When Mn2FeSn3 (space group Cmmm) is calculated with HSE (remark: doubtful), the min. optical phonon freq. at Γ (imag. as negative) is 65.27 cm^-1. When ordered CdTe0.25S0.75 (space group R3m) is calculated with HSE06+D3, the enthalpy of formation is -0.64 eV per atom. We ran r²SCAN on Ag4Zn5Ga (space group P4/mmm) and found that its lightness in the CIE L*a*b* color space is 93, its CIELAB a* is 0.00, its CIE 1976 b* coordinate is 2 and its metric chroma C*ab is 2. When Fr2FeS2 (space group Ibam) is calculated with r2SCAN + spin-orbit coupling, the Fe orbital moment for magnetization along the b axis is 0.055 μ_B and the orbital moment μL of Fe for spins parallel to the a axis is 0.055 μ_B. When Tl3WI2Cl6 (space group P-1) is calculated with r2SCAN+U+rVV10, the computed VBM–CBM gap is 0.00 eV. We ran GGA-PBEsol on Zr2ZnIn (space group Fmmm) and found that its V/N is 19.6 Å³ per atom. When electrons in Sr3Lu2O6 (space group I4/mmm) is calculated with HSE06 + spin-orbit coupling, the maximum PF/τ at 300 K is 4.3 ×10¹⁰ W/(m K² s), the maximum PF/τ at 600 K is 13 ×10¹⁰ W/(m K² s) and the maximum PF/τ at 900 K is 25 ×10¹⁰ W/(m K² s). When Na2Ru(OH)6 (space group P-3) is calculated with r2SCAN+rVV10, the Ru 4d orbital occupancy per atom is 5.9, the occupied Ru 4d band center relative to the valence band maximum is -3.63 eV, the O 2p orbital occupancy per atom is 5.0, the occupied O 2p band center relative to the valence band maximum is -4.54 eV, the H 1s orbital occupancy per atom is 0.3 and the occupied H 1s band center relative to the valence band maximum is -7.30 eV.